Computed values

According to HSE06, Bi3Se2S2Cl (C2/m) has a calculated Eg (direct) of 1.40 eV, a calculated Eg (with SOC) of 0.31 eV and a calculated lowest direct bandgap including spin-orbit interaction of 0.60 eV.
According to r²SCAN+rVV10, NaTl2PuI6 (R3, rhombohedral) has a VB1–VB2 splitting in the spin channel of the VBM of 0.15 eV and a ΔE to VB top of opposite spin of 0.69 eV.
At the r²SCAN+rVV10 level, CaAcAsTe (R3m, rhombohedral) shows a hole effective mass in the ab plane of 0.80 m_e and a hole mass parallel to the c-axis of 0.66 m_e.
At the r²SCAN level, ScPd2Zn9 (R-3m, rhombohedral) shows an abs(CQ) for Pd of 23.7 MHz and a highest-frequency Pd NQR line of 7.11 MHz.
At the r²SCAN level, NiPd6Ga2 (Fmmm) shows a V/N of 14.2 Å³/atom.
At the PBEsol0 level, Ru at the Al position (RuAl) in 3C-AlN (6.25% Ru substitution) (remark: doubtful) shows a calculated maximum gap around the Fermi energy of 1.721 eV. Measurements on undoped AlN (zincblende, F-43m) find a band gap of 5.34 eV.
According to r²SCAN, RbBa2Bi2O7 (I4mm, tetragonal) has a mass per unit volume of 7.17 g/cm^3, an E_hull (compound itself excluded from the hull) of 0 meV atom⁻¹, an atomisation energy per atom of 4.33 eV atom⁻¹ and a DOS(EF) of 0.11 per eV per atom.
According to HISS, a neutral Pd-on-In antisite defect (PdIn) (8-fold site) in MgPd4In3 (I4/mmm, tetragonal) (periodic cell with 32 atoms) has a density of electronic states g(E) within roughly 0.4 eV on either side of the Fermi level of 0.274 states/eV per atom.
According to r²SCAN, a-Sn0.6Hf0.4O2 on top of 4H-SiC (remark: a learned potential made the glass) has a gate insulator density ρ_ins of 7.085 g/cm^3 and an electronic dielectric constant of the gate insulator of 3.920.
At the PBEsol level, Mn3Si (Fm-3m, cubic) shows a net majority-spin polarisation of the electric current of -28 %.
According to r²SCAN, WNi2Rh3 (Cmmm, orthorhombic) has a real dielectric function ε1(633 nm) of -6.1 and an imaginary part of the relative permittivity at 633 nm of 41.
According to r²SCAN, Mg2(PO4)Cl (Pna21, orthorhombic) has a mh* (∥ b) of 20 m_e, a hole effective mass along the a axis of 25 m_e and a hole mass parallel to the c-axis of 25 m_e.